First-principles data

According to PET-OMAD-S (machine-learned potential), LaSe (space group Immm) has a unit cell volume (Z = 2) of 109.1 Å³ and a volume per atom of 27.27 Å³.
At the hybrid DFT (HSE06) level, CaB$_{3}$C$_{2}$N (space group C2, #5) shows a volume of the unit cell (14 atoms) of 159.6 Å³.
According to DFT (r2SCAN), RuNi$_{3}$SiGe$_{3}$ (space group Pm, #6) has a unit-cell volume (8 atoms) of 106.7 Å³.
According to DFT-PBE, wurtzite MgO has a cell volume of 49.50 Å³ and a number of atoms in the cell of 4.
At the hybrid DFT (HSE06) level, CaN2 (space group I4/mmm) shows a unit cell volume of 76.40 Å³ and a number of atoms in the cell of 6.
According to DFT (r2SCAN), Sr$_{3}$Pd$_{3}$Cu (space group C2/m, #12) has a unit cell volume (28 atoms) of 692.2 Å³.
At the DFT (r2SCAN) level, VNiSi (space group P2$_{1}$/m, #11) shows a volume of the conventional unit cell of 218.9 Å³ and a number of formula units Z of 6.
According to DFT (r2SCAN), NbCo$_{2}$Al (space group P4/mmm, #123) has a volume of the unit cell of 50.20 Å³ and a number of atoms in the cell of 4.
According to DFT (LDA), Mg$_{2}$Si (space group Fm$\bar{3}$m, #225) has a volume of the conventional unit cell of 245.2 Å³ and a number of formula units Z of 4.
At the RPBE level, CdGeN$_{2}$ (space group P3m1, #156) shows a unit-cell volume (4 atoms) of 57.52 Å³.
According to DFT (r2SCAN), NdCuAl$_{3}$ (space group I4mm, #107) has a unit cell volume of 188.6 Å³ and a number of atoms in the cell of 10.
At the r2SCAN+rVV10 level, CdGa$_{4}$Sb$_{4}$Se (space group Pmn2$_{1}$, #31) shows a unit-cell volume (20 atoms) of 568.0 Å³ and a volume per atom of 28.40 Å³.